First-principles data

With r2SCAN+rVV10, we obtain for Rb3Pu2TiSe6 (space group C2/m) a fully spin-polarised energy range at the top of the valence band of 1.41 eV and a width of the fully spin-polarized energy window above the CBM of 0.65 eV.
Calculations on Na2Be2F7 (space group C2/m) with r²SCAN yield a fully spin-polarised energy range at the top of the valence band of 0.03 eV and a width of the fully spin-polarized energy window above the CBM of 6.92 eV.
Calculations on InGa2NpI6 (space group R3) with r2SCAN+U yield a fully spin-polarised energy range at the top of the valence band of 0.11 eV and a width of the fully spin-polarized energy window above the CBM of 0.60 eV.
Calculations on LiNi(SO4)2 (space group P1) with r2SCAN+U yield a fully spin-polarised energy range at the top of the valence band of 0.15 eV and a width of the fully spin-polarized energy window above the CBM of 0.03 eV.